DFT results

[HSE06 + spin-orbit coupling] CdSnSbP (#9): lowest principal conductivity over scattering time at room temperature without doping = 1e-05 ×10¹⁸ per Ω m s, lowest principal conductivity over scattering time at 600 K without doping = 0.0077 ×10¹⁸ per Ω m s, lowest principal conductivity over scattering time at 900 K without doping = 0.092 ×10¹⁸ per Ω m s
[r2SCAN + spin-orbit coupling] C₆H₄BrCu₂N₅ (#9) (remark: The undoped crystal's own electrons and holes change the coefficient by 10 μV/K or more up to 10¹⁸ per cm³ at 900 K, and the second set's often at heavier doping and lower temperature too. Those values hang on the gap, and on giving electrons and holes the same relaxation time. r2SCAN usually makes a gap too narrow): σ/τ at zero doping and T = 600 K = 2.3e-05 ×10¹⁸ per Ω m s, σ/τ at zero doping and T = 900 K = 0.0021 ×10¹⁸ per Ω m s
[r2SCAN + spin-orbit coupling] ZnMoN₂ (#194) (remark: The undoped crystal's own electrons and holes change the coefficient by 10 μV/K or more up to 10¹⁹ per cm³ at 600 K and up to 10¹⁹ at 900 K, and the second set's often at heavier doping and lower temperature too. Those values, of which some even have their sign reversed, hang on the gap, and on giving electrons and holes the same relaxation time. r2SCAN usually makes a gap too narrow. HSE06 gives these bands a gap of 0.98 eV): σ/τ at zero doping and T = 300 K = 0.00030 ×10¹⁸ per Ω m s, σ/τ at zero doping and T = 600 K = 0.081 ×10¹⁸ per Ω m s, σ/τ at zero doping and T = 900 K = 0.67 ×10¹⁸ per Ω m s
[r2SCAN + spin-orbit coupling] Si₂Te (#63) (remark: The undoped crystal's own electrons and holes change the coefficient by 10 μV/K or more up to 10²⁰ per cm³ at 300 K, up to 10²⁰ at 600 K and up to 10²⁰ at 900 K, and the second set's often at heavier doping and lower temperature too. Those values, of which some even have their sign reversed, hang on the overlap, and on giving electrons and holes the same relaxation time. r2SCAN can close a real gap. HSE06 gives these bands a gap of 0.05 eV): intrinsic σ/τ along the a axis at room temperature = 30 ×10¹⁸ per Ω m s, intrinsic σ/τ along the a axis at 600 K = 39 ×10¹⁸ per Ω m s, intrinsic σ/τ along the a axis at 900 K = 50 ×10¹⁸ per Ω m s, undoped electrical conductivity over relaxation time along the b axis at room temperature = 6.8 ×10¹⁸ per Ω m s, undoped electrical conductivity over relaxation time along the b axis at 600 K = 8.3 ×10¹⁸ per Ω m s, undoped electrical conductivity over relaxation time along the b axis at 900 K = 11 ×10¹⁸ per Ω m s
[HSE06 + spin-orbit coupling] ordered Sb₂Se₁.₅S₁.₅ (#26): σ/τ at zero doping and T = 900 K = 0.0023 ×10¹⁸ per Ω m s
[HSE06 + spin-orbit coupling] alpha-tin monoxide: σ/τ at zero doping and T = 300 K = 0.017 ×10¹⁸ per Ω m s, σ/τ at zero doping and T = 600 K = 0.55 ×10¹⁸ per Ω m s, σ/τ at zero doping and T = 900 K = 2.1 ×10¹⁸ per Ω m s
[HSE06 + spin-orbit coupling] BaAg₂SnS₄ (#23): intrinsic σ/τ along the a axis at 900 K = 0.00079 ×10¹⁸ per Ω m s, undoped electrical conductivity over relaxation time along the b axis at 900 K = 0.00065 ×10¹⁸ per Ω m s, c-axis electrical conductivity per relaxation time σ/τ of the undoped material at 900 K = 0.00040 ×10¹⁸ per Ω m s
[r2SCAN + spin-orbit coupling] MgCdSn₂P₄ (#82): σ/τ at zero doping and T = 900 K = 0.0012 ×10¹⁸ per Ω m s
[HSE06 + spin-orbit coupling] CdSnGeAsP (#1): lowest principal conductivity over scattering time at room temperature without doping = 0.37 ×10¹⁸ per Ω m s, lowest principal conductivity over scattering time at 600 K without doping = 1.6 ×10¹⁸ per Ω m s, lowest principal conductivity over scattering time at 900 K without doping = 3.7 ×10¹⁸ per Ω m s
[r2SCAN + spin-orbit coupling] Nb₂FePdSn₂ (#122) (remark: The undoped crystal's own electrons and holes change the coefficient by 10 μV/K or more up to 10¹⁹ per cm³ at 600 K and up to 10²⁰ at 900 K, and the second set's often at heavier doping and lower temperature too. Those values, of which some even have their sign reversed, hang on the gap, and on giving electrons and holes the same relaxation time. HSE06 gives these bands a gap of 0.81 eV): σ/τ at zero doping and T = 600 K = 0.028 ×10¹⁸ per Ω m s, σ/τ at zero doping and T = 900 K = 0.40 ×10¹⁸ per Ω m s
[HSE06 + spin-orbit coupling] CaAl2Si2-type BaMg2As2 (P-3m1): intrinsic σ/τ along the a axis at 900 K = 0.00082 ×10¹⁸ per Ω m s, c-axis electrical conductivity per relaxation time σ/τ of the undoped material at 900 K = 0.00031 ×10¹⁸ per Ω m s
[r2SCAN + spin-orbit coupling] Sr₂Cu₂S₃ (#12) (remark: The undoped crystal's own electrons and holes change the coefficient by 10 μV/K or more up to 10¹⁸ per cm³ at 900 K, and the second set's often at heavier doping and lower temperature too. Those values hang on the gap, and on giving electrons and holes the same relaxation time. r2SCAN usually makes a gap too narrow. HSE06 gives these bands a gap of 1.84 eV): electrical conductivity per relaxation time σ/τ of the undoped material in its most conductive direction at 600 K = 0.00057 ×10¹⁸ per Ω m s, electrical conductivity per relaxation time σ/τ of the undoped material in its most conductive direction at 900 K = 0.030 ×10¹⁸ per Ω m s, undoped conductivity-to-relaxation-time ratio in the second most conductive principal direction at 600 K = 0.00055 ×10¹⁸ per Ω m s, undoped conductivity-to-relaxation-time ratio in the second most conductive principal direction at 900 K = 0.029 ×10¹⁸ per Ω m s, lowest principal conductivity over scattering time at 600 K without doping = 0.00027 ×10¹⁸ per Ω m s, lowest principal conductivity over scattering time at 900 K without doping = 0.012 ×10¹⁸ per Ω m s